Computed values

r2SCAN meta-GGA predicts that BiGaO3 [R3c] has a formation energy of -1.68 eV per atom.
DFT (PBEsol) gives NbPt2Ru [P4/mmm] (remark: without LO-TO splitting) an ω_max(Γ) of 209 cm-1.
r2SCANh gives CrFeO8Rb4 [P21/m] a calculated bandgap energy of 3.17 eV.
r2SCAN meta-GGA predicts that Co4Ga4La3 [I-43m] has an average net Bader charge per La atom of 1.32 e, an average net Bader charge per Co atom of -0.44 e and an average net Bader charge per Ga atom of -0.55 e.